Calculated properties

We ran r2SCAN on the (001) facet of chalcopyrite-type ZnSiP₂ (terminated by half a plane of P, with ZnSi beneath) and found that its surface energy is 1.27 J/m2.
When the (041) surface of Ba3Ge in Cmcm is calculated with r2SCAN+rVV10, the surface energy is 0.39 J/m2.
When the (011̄3) facet of Al₆Ni₅ in P3̄m1, trigonal (NSP calculation) is calculated with r2SCAN, the surface energy is 1.75 J/m2.
When the (213̄0) facet of Ta₃HfN₄ in P6̄m2, hexagonal is calculated with r2SCAN, the surface energy is 2.79 J/m2.
We ran LDA (VWN) on the (110) facet of AuPd₂Hf in P4/mmm, tetragonal (12.1-Å-thick slab) (remark: doubtful: it includes the strain energy of another functional's geometry) and found that its surface energy is 1.61 J/m2.
We ran r2SCAN on the (110) facet of VBiPb₂O₆ in Cmc2₁, orthorhombic and found that its surface energy is 0.20 J/m2.
We ran r2SCAN on the (112̄2) facet of Ta₅Si₃B in P6₃/mcm, hexagonal and found that its surface energy is 2.50 J/m2.
When the (011) facet of Ti₂K₆O₇ in P2₁/c, monoclinic is calculated with r2SCAN, the surface energy is 0.43 J/m2.
We ran r2SCAN on the (112̄0) facet of RuHf₆Sb₂ in P6̄2m, hexagonal and found that its surface energy is 1.64 J/m2.
We ran r2SCAN on the (112̄0) facet of AgPdPt₂Mg₄ in R3̄m, rhombohedral (4.5-Å-thick slab) and found that its surface energy is 1.14 J/m2.
When the (001) surface of RhCo2 in P4/nmm (10.4 Å film) is calculated with HSE06 (remark: doubtful: it includes the strain energy of another functional's geometry), the surface energy is 1.85 J/m2.
We ran r2SCAN on the (100) surface of NaCdVO4 in Cmcm (ending in O over NaCdVO2) and found that its surface energy is 0.64 J/m2.